With PBEsol, we obtain for In2PN (P-4m2) an average linear thermal expansion coefficient at 300 K of 4.762 ×10⁻⁶ K⁻¹, a macroscopic Grüneisen parameter at 300 K of 0.730, a molar heat capacity at constant pressure and 300 K of 86.44 J/(mol K) and a 298.15 K entropy of 113.80 J/(mol K).